DFT results

GaB2N2Sb (P3m1, No. 156) by PBEsol → unit-cell volume (Z = 1) 69.91 Å³, volume per atom 11.65 Å³
InGa3AlAs5 (Imm2, No. 44) by PBEsol → unit-cell volume 475.7 Å³, number of formula units Z 2
ScBeAl (Cmcm) by PBE → unit-cell volume (24 atoms) 374.9 Å³
carbon dioxide (Pbcn, No. 60) by MACE-MPA-0+D3(BJ) (machine-learned potential) → unit-cell volume (12 atoms) 209.8 Å³
Ta8Au (I4/mmm) by PBEsol → unit-cell volume (Z = 2) 315.9 Å³
LuAcAg2 (Fm-3m) by r2SCAN → unit-cell volume (Z = 4) 428.2 Å³
Sc4Sn3S12 (P2/m) by r2SCAN → unit-cell volume (19 atoms) 433.6 Å³
WCo3Si4 (R3, No. 146) by PBEsol → unit-cell volume (hexagonal axes) 283.0 Å³, number of atoms in the cell 24, volume per atom 11.79 Å³
Cu3AgI4 (P-43m, No. 215) by GFN1-xTB (tight binding) → unit-cell volume (Z = 1) 249.0 Å³
C13H11Cl2N3O3 (P21, No. 4) by r2SCAN+rVV10 → unit-cell volume 649.0 Å³, number of formula units Z 2
Co4RhH (I4/m) by r2SCAN → unit-cell volume (12 atoms) 121.0 Å³, volume per atom 10.08 Å³
HBiS2 (C2/m, No. 12) by HSE06+D3(BJ) → unit-cell volume 355.1 Å³, number of formula units Z 4
Li2BaCd2Si2 (C2/m, No. 12) by PBEsol → unit-cell volume (Z = 2) 300.5 Å³
Ba2Pd4Sn3Sb (P-4m2, No. 115) by r2SCAN → unit-cell volume 246.3 Å³, number of atoms in the cell 10, volume per atom 24.63 Å³
BaMgTe2 (P4/mmm) by SCAN → unit-cell volume 146.7 Å³, number of atoms in the cell 4, volume per atom 36.66 Å³
Mg3Hg2Zn3S8 (P3m1, No. 156) by r2SCAN → unit-cell volume 356.0 Å³, number of formula units Z 1